DFT results

Formula & Space group & Case & Method & Theoretical band gap [eV] \\
\hline
ScAlN2 & P-4m2 & +2% biaxial strain in the (001) plane & r²SCAN & 2.59 \\